Computed values

Crystal, Symmetry, Functional, Mean distance from the V site to its 12 nearest neighbours [Å]
VRh, P2/m, r²SCAN, 2.682